compound; space group; method; remark; result
TiMn2Al; P4/mmm; WC; other calculations of this phase find no net moment; magnetic moment 2.91 μB per formula unit
MgZnSeS; I2₁2₁2₁; r²SCANh; -; magnetic moment per formula unit 0.00 μB
MnCrF₆; P-1; r²SCAN+U; -; magnetic moment 0.00 μB per formula unit
NaGaP₂S₆; P312; optB86b-vdW; -; magnetic moment 0.00 μB/formula unit
zinc-blende GaP; F-43m; DFT-r2SCAN; -; net moment per formula unit 0.00 μB
BaRhCl₆; R-3m; DFT-r2SCAN; another spin order may be lower; total spin moment per formula unit 1.00 μB
ScMoO4; P2/c; DFT-r2SCAN; -; magnetic moment 0.00 μB per formula unit
ZnZrF₆; R-3; DFT-r2SCAN; -; net magnetic moment 0.00 μB/formula unit
CeSn; I4₁/amd; WC; another spin order may be lower; total spin moment 0.55 μB per formula unit
RbCdAs; P-6m2; r²SCAN+rVV10; -; net moment 0.00 μB/formula unit
Mg₅Ag₂Sb₄; P-42m; DFT-r2SCAN; -; magnetic moment 0.00 μB per formula unit
CoPt; Pm-3m; DFT-r2SCAN; another spin order may be lower; net moment per formula unit 2.43 μB
Ta4N5; I4/m; DFT-r2SCAN; -; magnetic moment 0.00 μB per formula unit
Ba₂Gd(CO₃)₂F₃; Pbcn; DFT-r2SCAN; -; magnetic moment 7.0 μB/formula unit
Cs2GeI4; Cmcm; DFT-PBE; -; total spin moment per formula unit 0.00 μB
Ti3Se4; Cmm2; DFT-r2SCAN; -; total spin moment 0.00 μB/formula unit
BaCu₂O₂; I4₁/amd; r²SCANh; -; magnetic moment per formula unit 0.00 μB
SrMg2Ir2; I4/mmm; DFT-r2SCAN; -; net magnetic moment 0.00 μB/formula unit
GdCo2Ge2; I4/mmm; DFT-PBEsol; not the ground state; net magnetic moment per formula unit 7.09 μB
Cu₂ZnTiS₂Se₂; Ama2; DFT-r2SCAN; -; magnetic moment 0.26 μB/formula unit
Ta₂V₆Fe₄Ru₁₂ZnGe₇; F-43m; DFT-r2SCAN; -; net moment 0.00 μB per formula unit
Pd5Ni; P-3m1; DFT (LDA); -; total magnetic moment 1.84 μB per formula unit
calcite-type ScBO₃; -; DFT-HSE06; -; total spin moment 0.00 μB/formula unit
V₃CrGa₂C₂; P3m1; DFT-r2SCAN; -; total spin moment 0.00 μB per formula unit
Ba3In2O5F2; I4/mmm; DFT-r2SCAN; -; net moment 0.00 μB/formula unit
Ti₂Al₇C; R-3m; DFT-PBEsol; -; total magnetic moment 0.00 μB per formula unit
Hf₁₅N₁₆; Im-3m; DFT-r2SCAN; -; magnetic moment per formula unit 0.00 μB
Fe3AlC; R-3m; DFT-r2SCAN; -; magnetic moment 0.00 μB/formula unit
NpPd₂Ge₂; I4/mmm; BEEF-vdW; other calculations of this phase find no net moment; net magnetic moment 4.15 μB per formula unit
Mo4Ga3Al17; C2; DFT-PBEsol; -; total spin moment 0.00 μB/formula unit
TiCrAl; Imma; DFT-PBE; -; total magnetic moment 0.00 μB/formula unit
Ti2MnPt2CuIn2; P-4m2; DFT-PBEsol; another spin order may be lower; net moment 1.92 μB/formula unit